Computed values

According to r2SCAN, monoclinic BaAlNbO5 in No. 15 has a volume of the unit cell of 451.2 Å³ and a number of atoms in the cell of 32.

According to r²SCAN+rVV10, triclinic NiMn2VO6 in No. 2 has a cell volume of 195.2 Å³ and a number of formula units Z of 2.

According to HSE06, Rb3Cu2I5 in Immm has a unit cell volume (Z = 2) of 768.3 Å³.

According to TM, BaSrPCl in R3m has a unit cell volume (hexagonal axes, Z = 3) of 382.6 Å³.